orthorhombic CoCuLi2O4 (Imma); r2SCAN+U; mass per unit volume 5.05 g/cc; energy above the lowest-energy combination of other phases 16 meV/atom